compound  symmetry  method  formation energy [eV per atom]  expt.
SrCaAuSb  F-43m  LDA  -0.94  -
β-nickel monosulfide  -  PBEsol  -0.46  formation enthalpy -84.9 kJ/mol (millerite, 298.15 K)
Sr2CuO2Br2  I4/mmm  HSEsol  -2.13  -
Cs3MgCd2Cl9  P-3m1  r2SCAN+rVV10  -2.02  -
Y2Pd5Pt  Pbam  r²SCAN  -0.92  -
C17H14NOP  P-1  r2SCAN+rVV10  -0.04  -
La3Ni  Pnma  AM05  -0.15  formation enthalpy -52.1 kJ/mol
V12CrSi3  Pmmm  r²SCAN  -0.38  -
Zr2VCr  R-3m  MACE-MPA-0 (machine-learned potential)  0.21  -
Nb4GaC2  Cmcm  r²SCAN  -0.59  -
NaMoO(P2O7)  P2_12_12_1  r2SCAN+U  -2.35  -
CoRhIr2  C2/m  r²SCAN  0.00  -
NaLaZr2O6  P4/mmm  PBEsol  -3.23  -
Ni4Pd4Cu  I4/mmm  r²SCAN  0.00  -
TlSe2  I-42d  r2SCAN+rVV10  -0.20  -
ZnSc3N2  P6_3/mmc  r²SCAN  -1.49  -